Crystal	Symmetry	Theory	Result
Zr2BiAs	#166	SCAN+rVV10	conventional cell volume (hexagonal axes, 12 atoms) 274.0 Å³
Na2Ca2(CO3)3	#38	PBE0	conventional cell volume 390.1 Å³; number of formula units Z 2